Simulation summary

formula	symmetry	method	result
SnGe	C2/m	r²SCAN	volume of the unit cell (16 atoms) 459.6 Å³
IrMo6Pt	Pm-3, cubic	PBE	unit-cell volume (8 atoms) 125.1 Å³; volume per atom 15.64 Å³
fcc Ir	Fm-3m	vdW-DF2	conventional cell volume (4 atoms) 63.20 Å³
Ag4S4SeTe	Cm, monoclinic	r²SCAN	cell volume V 398.8 Å³; number of formula units Z 2